Computed values

Co3 Ni2 Pd2 (C2/m) / DFT (r2SCAN) / density of states at the Fermi level: 0.81 per eV per atom
Ag2 Br8 Ir1 Rb1 (P-1) / r2SCAN+rVV10 / magnetic polarization J: 0.012 T / spin polarisation at the Fermi level: -14 %
Ag1 B1 Se2 (P-1) / HSE06 + SOC / intrinsic Seebeck coefficient along the direction of highest electrical conductivity at 900 K: -599 μV K⁻¹ / 900 K undoped thermopower along the axis of second-highest σ: 249 μV K⁻¹ / undoped Seebeck coefficient along the third-best conducting direction at 900 K: -168 μV K⁻¹
anatase (titania), magnesium-magnesium pair (Mg_Ti–Mg_Ti) / DFT (r2SCAN) (remark: the host may rearrange around Mg_Ti–Mg_Ti(0)) / complex binding energy (Mg_Ti^× + Mg_Ti^× -> (Mg_Ti-Mg_Ti)^×, isolated defects minus complex): 1.15 eV
Co1 Pt7 Si2 (I4/mmm) / DFT-PBEsol / electronic density of states near the Fermi level (within about 0.2 eV): 0.746 states/eV per atom / spin polarization P close to the Fermi level: -47.72 % / largest atomic spin magnetic moment: 2.092 μB / magnetocrystalline anisotropy energy E_MCA (positive favors an easy axis): 0.086 meV atom⁻¹ / magnetocrystalline anisotropy energy per unit volume (positive values favor an easy axis): 0.929 MJ/m³ / m_L (most magnetic element): -0.020 μB
Ba2 Pd4 Sb3 Sn1 (P-4m2) / DFT (r2SCAN) / orbital-resolved DOS at E_F for Ba 5d (eV⁻¹ per Ba atom): 0.45 / orbital-resolved DOS at E_F for Pd 4d (eV⁻¹ per Pd atom): 0.33 / orbital-resolved DOS at E_F for Sn 5s (eV⁻¹ per Sn atom): 0.12 / orbital-resolved DOS at E_F for Sn 5p (eV⁻¹ per Sn atom): 0.42 / orbital-resolved DOS at E_F for Sb 5s (eV⁻¹ per Sb atom): 0.042 / orbital-resolved DOS at E_F for Sb 5p (eV⁻¹ per Sb atom): 0.59
Br1 Cl1 Na6 O2 (Cmmm) / MACE-MPA-0 (machine-learned potential) / bulk modulus B_0: 26 GPa
Rb1 Te2 Ti1 (C2/c) / r2SCAN+rVV10 / energy above the ground-state hull: 24 meV atom⁻¹ / cohesive energy E_c: 3.72 eV atom⁻¹ / density ρ: 4.25 g/cc / SOC-corrected formation energy: -1.028 eV atom⁻¹
Ag4 Cd1 S7 Si2 (Cc) / DFT (r2SCAN) / m*_h,b: 0.79 m_0 / hole mass 5° off the c-axis: 1.3 m_0 / hole effective mass at 5 degrees from the direction perpendicular to the bc plane: 12 m_0
Ge6 La1 Sr2 (P6/mmm) / DFT (r2SCAN) / ρλ along the worst axis: 25.4 ×10⁻¹⁶ Ω m²
Br6 Fe2 I2 Na1 (P-1) / r2SCAN+U+rVV10 / effective hole mass parallel to a: 1.6 m_0
Au1 Bi2 Cs3 K2 (R-3m) / hybrid DFT (HSE06) / calculated band gap E_g: 1.12 eV
Sr2CaPd7B2 (R-3m) / DFT (r2SCAN) / spectral width of the hyperbolic regime: 0.00 eV / ⟨ε_2^inter⟩ (800–2500 nm): 37
Co1 Rh1 Sc1 Ti1 (P4mm) / DFT (r2SCAN) / C_abs/V of a small sphere in water (400–700 nm): 11 μm²/μm³ / C_abs/V of a small sphere in water (700–1350 nm): 6.0 μm²/μm³
wurtzite gallium(III) nitride, fluorine-fluorine pair (F_i–F_i) / hybrid DFT (HSE06) (remark: the host may rearrange around F_i–F_i(+2); a lower state of F_i–F_i(+2) may be missing; the host may rearrange around F_i–F_i(+1)) / (1+/2+) level relative to the valence band maximum: 1.18 eV / (1+/2+) level's depth below the conduction band minimum: 2.02 eV
TiC/BeTe(001) Schottky junction / DFT (r2SCAN) / interface energy per unit area: 0.67 J/m2